First-principles data

## rhombohedral BiMgCaBr [R3̄m]
r²SCAN+D3(BJ) results
unit cell volume (hexagonal axes): 725.3 Å³
number of formula units Z: 6
volume per atom: 30.22 Å³